Calculated properties

crystal  symmetry  system  functional  result
YSeF  P-6m2  temperature: 300, bands: hse06, carriers: holes, doping: 19  AMSET (r2SCAN's bands fitted to HSE06's, with spin-orbit coupling)  mobility of holes at 300 K by AMSET 20 cm²/(V s); mobility of holes at 300 K by AMSET along the second-best axis 26 cm²/(V s); share of polar phonons in the pure crystal's scattering of holes at 300 K 89 %; rate at which polar phonons scatter holes in the pure crystal at 300 K 96.3 per ps; mobility with 10¹⁹ holes per cm³ at 300 K by AMSET 28 cm²/(V s); conductivity with 10¹⁹ holes per cm³ at 300 K by AMSET 45 S/cm
CuBSe2  P-4m2  temperature: 300, carriers: holes, doping: 19  AMSET in r2SCAN with spin-orbit coupling  mobility of holes at 300 K by AMSET 341 cm²/(V s); Seebeck coefficient with 10¹⁹ holes per cm³ at 300 K by AMSET 233 μV/K
Tl2TeO3  P3  temperature: 300, carriers: holes, doping: 19  AMSET in r2SCAN with spin-orbit coupling  mobility of holes at 300 K by AMSET 11 cm²/(V s); Seebeck coefficient with 10¹⁹ holes per cm³ at 300 K by AMSET 245 μV/K; peak power factor with holes at 300 K by AMSET 4.4 μW/(cm K²)
RbBrCl  I4/mmm  -  AMSET in r2SCAN with spin-orbit coupling  mobility of holes at 300 K by AMSET 1 cm²/(V s); Seebeck coefficient with 10¹⁹ holes per cm³ at 300 K by AMSET 462 μV/K